Calculated properties

DFT (PBEsol) predicts that Ca$_{2}$P$_{2}$O$_{7}$ (C2/m) has a conduction-band effective mass of 0.51 m_e.
r2SCAN+rVV10 predicts that CaSr$_{4}$Se$_{5}$ (I4/mmm) has a bulk-to-shear modulus ratio of 1.50, a longitudinal wave velocity of 4.52 km s⁻¹, a transverse acoustic velocity of 2.68 km s⁻¹, a Debye-averaged speed of sound of 2.97 km s⁻¹, a T$_{D}$ of 286 K and a minimal lattice thermal conductivity (k$_{min}$) of 0.58 W/(m·K).